Simulation summary

tetragonal intermetallic AuGa2 [P4/mmm, tetragonal]
functional: PET-OMat-S (machine-learned potential)
lowest zone-centre optic mode frequency (negative when imaginary): 50.76 cm⁻¹

Be [P63/mmc]
functional: MACE-MPA-0 (machine-learned potential)
lowest zone-centre optic mode frequency (negative when imaginary): 476.1 cm⁻¹

tetragonal intermetallic NiCuAl2 [P4/mmm, tetragonal], keeping the PtCuAl2 lattice
functional: PET-OMat-S (machine-learned potential)
lowest zone-centre optic mode frequency (negative when imaginary): 105.8 cm⁻¹

orthorhombic yttrium silver titanium oxide YAgTi2O6 [Pmn21, orthorhombic]
functional: SevenNet-0 (machine-learned potential)
lowest zone-centre optic mode frequency (negative when imaginary): 61.80 cm⁻¹

half-Heusler NiSiTi, -1.2% uniaxial strain parallel to [001]
functional: DFT (PBEsol)
lowest zone-centre optic mode frequency (negative when imaginary): 307.6 cm⁻¹
κ_l,avg (300 K): 37.06 W m-1 K-1
in-plane (⊥ c) lattice thermal conductivity at room temperature: 36.64 W m-1 K-1
lattice thermal conductivity in the c direction at room temperature: 37.91 W m-1 K-1
Tr(κ_L)/3 at room temperature with zero isotopic mass variance: 42.26 W m-1 K-1

zincblende BN, (001) in-plane biaxial strain of +1.5%
functional: DFT (PBEsol)
lowest zone-centre optic mode frequency (negative when imaginary): 1014 cm⁻¹
κ_l,avg (300 K): 787.5 W m-1 K-1
in-plane (⊥ c) lattice thermal conductivity at room temperature: 790.9 W m-1 K-1
lattice thermal conductivity in the c direction at room temperature: 780.5 W m-1 K-1
Tr(κ_L)/3 at room temperature with zero isotopic mass variance: 1677 W m-1 K-1
measured: unstrained BN (cubic, F-43m): thermal conductivity 6 W/(cm K) (polycrystal), thermal conductivity 6 W/(cm K) (300 K), thermal conductivity 740 W/(m K) (296 K)

Ag3Cu3Sn2 [P-6m2]
functional: DFT (PBEsol)
lowest zone-centre optic mode frequency (negative when imaginary): 57.60 cm⁻¹

hexagonal CW, +2.25% equibiaxial strain in (10-10), other strain components zero
functional: DFT (PBEsol)
lowest zone-centre optic mode frequency (negative when imaginary): 517.7 cm⁻¹
electron-phonon interaction constant lambda: 0.168
mean free path of electrons at room temperature: 23.56 nm

trigonal beryllium tin sulfide BeSnS2 [P3m1, trigonal]
functional: PET-MAD-S 1.6 (machine-learned potential)
lowest zone-centre optic mode frequency (negative when imaginary): 63.97 cm⁻¹

orthorhombic In [Cmce, orthorhombic]
functional: PET-MAD-S 1.6 (machine-learned potential)
lowest zone-centre optic mode frequency (negative when imaginary): 44.64 cm⁻¹

tetragonal calcium silicide CaSi2 [I4/mmm, tetragonal]
functional: DFT (PBEsol)
lowest zone-centre optic mode frequency (negative when imaginary): 177.2 cm⁻¹

hexagonal niobium tantalum ruthenium carbide NbTaRuC [P-6m2, hexagonal]
functional: PET-MAD-S 1.6 (machine-learned potential)
lowest zone-centre optic mode frequency (negative when imaginary): 34.62 cm⁻¹

GeNiTi half-Heusler
functional: PET-OMat-S (machine-learned potential)
lowest zone-centre optic mode frequency (negative when imaginary): 235.1 cm⁻¹
κ_l,avg (300 K): 19.41 W m-1 K-1
Tr(κ_L)/3 at room temperature with zero isotopic mass variance: 21.45 W m-1 K-1

tetragonal S2SeZn3 [I-4m2, tetragonal]
functional: DFT (PBEsol)
lowest zone-centre optic mode frequency (negative when imaginary): 66.63 cm⁻¹
κ_l,avg (300 K): 17.33 W m-1 K-1
in-plane (⊥ c) lattice thermal conductivity at room temperature: 18.96 W m-1 K-1
Tr(κ_L)/3 at room temperature with zero isotopic mass variance: 18.26 W m-1 K-1

rhombohedral strontium mercury oxide SrHgO2 [R-3m, rhombohedral]
functional: DFT (r2SCAN)
lowest zone-centre optic mode frequency (negative when imaginary): 91.96 cm⁻¹

ZnHgSTe [P4/mmm]
functional: MACE-MPA-0 (machine-learned potential)
lowest zone-centre optic mode frequency (negative when imaginary): -170.2 cm⁻¹